Task: estimate the r2SCAN meta-GGA result for BiPt9Zr2 (#123).
Answer: Zr 4d PDOS at EF (states/eV/Zr atom) 0.26, Pt 5d PDOS at EF (states/eV/Pt atom) 0.21, Bi 6s PDOS at EF (states/eV/Bi atom) 0.095 and Bi 6p PDOS at EF (states/eV/Bi atom) 0.76

Q: What does GGA-PBEsol give for Al2N2TaTi3 (#164) (-1.5% uniaxial strain along [11-20])?
A: The mean atomic volume is 12.9 A^3/atom.

Q: What does r2SCAN meta-GGA give for Au3Ca2Mg5 (#36)?
A: The DOS at EF with SOC is 0.45 per eV per atom.

Q: What does HSE06 hybrid DFT give for ordered Rb0.5K1.5NaBi (#156)?
A: The calculated E_gap is 0.41 eV.

Q: What does r²SCAN + spin-orbit coupling give for electrons in Nd2Pt2O7 (Fd-3m) (remark: The undoped crystal's own electrons and holes change the coefficient by 10 μV/K or more up to 10¹⁸ per cm³ at 900 K, and the second set's often at heavier doping and lower temperature too. Those values hang on the gap, and on giving electrons and holes the same relaxation time. r2SCAN usually makes a gap too narrow. In the DFT code and without spin-orbit coupling, HSE06 gives these bands a gap of 2.67 eV)?
A: The Seebeck coefficient at 600 K and a carrier concentration of 1e+18 cm⁻³ is -638 uV/K, the Seebeck coefficient at 600 K and a carrier concentration of 1e+19 cm⁻³ is -441 uV/K, the Seebeck coefficient at 600 K and a carrier concentration of 1e+20 cm⁻³ is -247 uV/K and the Seebeck coefficient at 600 K and a carrier concentration of 1e+21 cm⁻³ is -87 uV/K.

Q: What does PET-MAD-S 1.6 (machine-learned potential) give for AuCuPd2Sc2 (#38) (on the lattice of Sc2Pd2AgAu) (remark: without LO-TO splitting)?
A: The top zone-centre optical mode is 231 1/cm.

Task: estimate the r²SCAN + spin-orbit coupling result for electrons in the conduction band of F3InMg (#12).
Answer: Seebeck coefficient at 900 K and a carrier concentration of 1e+18 cm⁻³ -728 uV/K, Seebeck coefficient at 900 K and a carrier concentration of 1e+19 cm⁻³ -530 uV/K, Seebeck coefficient at 900 K and a carrier concentration of 1e+20 cm⁻³ -333 uV/K and Seebeck coefficient at 900 K and a carrier concentration of 1e+21 cm⁻³ -146 uV/K

Task: estimate the DFT-LDA result for the (0001) face of La5SeSn3 (#193).
Answer: vacuum work function 2.99 eV

Q: What does PBEsol + spin-orbit coupling give for Li3Hg (Fm-3m)?
A: The phonon energy at which the cumulative resistivity at 77 K reaches 50% of its total is 4.9 meV.

Q: What does r2SCAN meta-GGA give for Au2GaMg8 (#12)?
A: The EFG Vzz (Ga) is -3.64 ×10²¹ V/m², the electric field gradient asymmetry η at the gallium nucleus is 0.52, the magnitude of the Ga quadrupole coupling constant is 15.1 MHz and the highest NQR transition frequency for Ga is 7.87 MHz.

Q: What does r²SCAN+rVV10 give for amorphous tin hafnium oxide (Hf/(Sn+Hf) = 0.26) (remark: a learned potential made the glass)?
A: The isochoric specific heat capacity from harmonic phonons at 100 K is 0.140 J g⁻¹ K⁻¹, the isochoric specific heat capacity from harmonic phonons at 150 K is 0.210 J g⁻¹ K⁻¹, the isochoric specific heat capacity from harmonic phonons at 200 K is 0.266 J g⁻¹ K⁻¹, the isochoric specific heat capacity from harmonic phonons at 250 K is 0.308 J g⁻¹ K⁻¹, the isochoric specific heat capacity from harmonic phonons at 300 K is 0.338 J g⁻¹ K⁻¹ and the isochoric specific heat capacity from harmonic phonons at 400 K is 0.378 J g⁻¹ K⁻¹.

Task: estimate the r2SCAN meta-GGA result for YAM (YAM) (at 600 K).
Answer: third-order anharmonic force in classically sampled thermal configurations as a percent of the harmonic force 20, percentage contribution of four-phonon processes to the scattering of heat-carrying phonons 24 and percentage of lattice thermal conductivity from wave-like tunnelling 57

Task: estimate the r²SCANh result for AgBaSe3Y (#63).
Answer: calculated minimum direct energy gap 2.50 eV, calculated energy gap including spin-orbit interaction 2.12 eV, D_calc 5.81 g/cc and decomposition energy (negative if stable) -15 meV atom⁻¹

Q: What does r²SCAN + spin-orbit coupling give for CuK2NbSe4 (#70)?
A: The Sa (undoped, 900 K) is 251 uV/K, the intrinsic b-axis thermopower at 900 K is -394 uV/K and the intrinsic Seebeck coefficient along the c axis at 900 K is -806 uV/K.

Task: estimate the r2SCAN meta-GGA result for K2O6PtRh2 (#12).
Answer: E above hull 0.0 meV atom⁻¹, E_coh per atom 4.39 eV atom⁻¹, D_calc 6.34 g/cc and SOC-corrected formation energy -1.187 eV atom⁻¹

Task: estimate the r2SCAN meta-GGA result for Sr2Mg3Cd (R-3m).
Answer: L* 89, CIE 1976 a* coordinate -3, CIE b* 18 and chroma C* 18